Crystal & Symmetry & Method & Zero-frequency electronic refractive index & High-frequency dielectric constant & Index of refraction n for 589 nm light & Optical birefringence (λ → ∞) & Refractive-index anisotropy at 589 nm & Threshold energy for direct absorption of 1 per micrometer [eV] \\
\hline
Ag$_3$Na$_2$RbSb$_2$ & R$\bar{3}$m & r2SCAN+rVV10 shifted to the HSE06 gap & 3.37 & 11.4 & 4.62 & 0.007 & 1.037 & 1.01 \\